Crystal	Space group	System	Functional	Remark	Result
orthorhombic BaTi4O9	Pmmn, No. 59	O interstitial (O_i), at the chemical potential limit most favorable to the defect	r²SCAN with HSE06 band edges	further charges may be stable	formation energy at the VBM for charge state 0 1.79 eV; formation energy at the VBM for charge state -1 4.29 eV; formation energy at the VBM for charge state -2 6.38 eV
orthorhombic BaYAgSe2S	Cmcm, No. 63	(130) facet, terminated by Ag over BaS	r²SCAN+rVV10	-	isotropic surface stress f (tensile positive) 0.7 N/m
trigonal ordered In0.625Al0.375P0.625As0.375	P3m1, No. 156	-	GAM	-	E_f 0.03 eV per atom
monoclinic WF5	C2/c, No. 15	-	r²SCAN+U+rVV10 shifted to the HSE06 gap	-	real part of the refractive index for E ∥ c at 589 nm 1.66; refractive index for 589 nm light polarised parallel to the b-axis 1.73; refractive index n at 589 nm for polarisation normal to (100) 1.80
CsLu(SeO4)2	P-3	-	DFT (r2SCAN)	-	electron DOS effective mass 0.61 m0; effective density of states in the conduction band at 300 K 1.2e+19 cm⁻³; energy difference between the first and second conduction bands 1.15 eV; valence-band hole effective mass 12 m0; hole density-of-states effective mass 21 m0; VB effective density of states at 300 K 2.4e+21 cm⁻³
orthorhombic Pd3Bi	Pmmn, No. 59	-	DFT (r2SCAN)	-	interband imaginary permittivity ε″ at 3 eV 13; interband imaginary permittivity ε″ at 5 eV 6.5
Ag2TeS3	Cc	electrons	HSE06 + spin-orbit coupling	-	Seebeck coefficient (1e+18 cm⁻³ doping, 600 K) -654 μV K⁻¹; Seebeck coefficient (1e+19 cm⁻³ doping, 600 K) -456 μV K⁻¹; Seebeck coefficient (1e+20 cm⁻³ doping, 600 K) -261 μV K⁻¹; Seebeck coefficient (1e+21 cm⁻³ doping, 600 K) -93 μV K⁻¹
triclinic C19H14FNO2	P-1, No. 2	-	hybrid DFT (HSE06)	-	calculated smallest direct band-gap energy Eg,dir 3.32 eV; calculated band gap in the presence of spin-orbit coupling 3.28 eV